Rb4AgAu3 [Im-3m] was studied in r2SCAN meta-GGA, where its volume of the conventional unit cell (Z = 2) equals 563.2 Å³ and its volume per atom equals 35.20 Å³.
Within DFT (PBE), Pb2ZrTiO6 [I4mm] is found to have a volume of the conventional unit cell (20 atoms) of 279.4 Å³.
Al3CoLa [No. 107] was studied in r2SCAN meta-GGA, where its volume of the conventional unit cell (Z = 2) equals 194.3 Å³ and its volume per atom equals 19.43 Å³.
Within r2SCAN meta-GGA, GaPd2Zr [No. 225] is found to have a volume of the conventional unit cell (Z = 4) of 263.5 Å³.